First-principles data

Q: What does HSE06 hybrid DFT give for antisite Te on the Bi sublattice (Te_Bi) in TlBiTe2 [No. 166] (remark: further charges may be stable)?
A: The (+/-) thermodynamic transition level above the valence band edge is 0.58 eV and the (+/-) thermodynamic transition level below the conduction band edge is 0.08 eV.

Q: What does r2SCAN meta-GGA give for ScMg15 [No. 187]?
A: The V_zz at the Sc nucleus is 0.72 ×10²¹ V/m², the Sc quadrupolar asymmetry parameter η_Q is 0.00, the Sc quadrupolar coupling magnitude is 3.82 MHz and the maximum scandium nuclear quadrupole resonance (NQR) frequency is 0.819 MHz.

Q: What does r2SCAN meta-GGA give for HfTi2N3 [No. 71]?
A: The abs. cross section per particle volume (small sphere in water, 400–700 nm) is 47 μm²/μm³ and the abs. cross section per particle volume (small sphere in water, 700–1350 nm) is 1.8 μm²/μm³.

Task: estimate the r²SCAN+rVV10 result for Nb(110) on C-ended Ti3AlC(111) (antiperovskite structure).
Answer: ideal work of separation 5.01 J/m², W_ad (capped at 2γ_metal) 4.96 J/m², contact angle (CA) 0 degrees and interlayer distance at the interface 1.24 angstrom

Experiment gives unstrained GeO2 (amorphous) a refractive index of 1.607 (at 589 nm).
Task: estimate the HSE06+BSE result for α-cristobalite GeO2 [P41212] (-1.5% biaxial strain in the (100) plane).
Answer: binding energy E_bind of the lowest momentum-direct exciton 0.869 eV and refractive index at λ = 589 nm from the Bethe–Salpeter equation 1.798

Q: What does r2SCAN meta-GGA give for YScNi10 [Pmmm]?
A: The Y local moment is -0.07 μB and the Sc local moment is -0.12 μB.

Task: estimate the r²SCAN+rVV10 result for antiperovskite Sr3PbO.
Answer: ΔE_f -1.70 eV atom⁻¹

Task: estimate the r²SCAN and HSE06 result for Mg2MnN3 [No. 36].
Answer: elastic stiffness constant C44 87.1 GPa, elastic stiffness constant C55 80.5 GPa and elastic stiffness constant C66 54.9 GPa

Task: estimate the r2SCAN meta-GGA result for 4H-ZnS (at 600 K).
Answer: cutoff frequency for 50% of the phonon heat transport 51 cm⁻¹ and cutoff frequency for 90% of the phonon heat transport 108 cm⁻¹

Task: estimate the r²SCAN+rVV10 result for Ba4In2Te2S5 [No. 127].
Answer: m_h* (ab plane) 0.67 m₀ and effective hole mass along the crystallographic c axis 1.9 m₀

Task: estimate the r²SCAN+U result for the Ti 2p3/2 level in CoTiF6 [No. 148].
Answer: binding energy below the valence band edge 459.90 eV

Task: estimate the r²SCAN+rVV10 result for ZrNI on WSe2.
Answer: interlayer binding energy 16.1 meV/Å², van der Waals gap 3.66 angstrom and interfacial dipole shift -0.0586 eV

Q: What does r2SCAN meta-GGA give for LaAuSi2 [Cmcm]?
A: The maximum ρλ over the transport axes is 21.7 ×10⁻¹⁶ Ω m².

Task: estimate the r²SCAN shifted to the HSE06 gap result for CeHfGe2O8 [No. 119].
Answer: static refractive index n(0) 2.00, ε_∞ 4.00, n(589 nm) 2.06, double refraction at long wavelengths 0.033, birefringence at a wavelength of 589 nm 0.028 and ν_d 22

Q: What does r2SCAN meta-GGA give for Ba2Mg2BiAsH2 [No. 11]?
A: The average bond length from As to its 4 closest atoms is 2.707 angstrom.

Q: What does r2SCAN meta-GGA give for CrPd6Cu2 [C2/m]?
A: The net magnetic moment μ is 0.00 μB/atom.